DFT results

[DFT (r2SCAN)] SrZnHf2N4 [Cmcm]: compression modulus = 173 GPa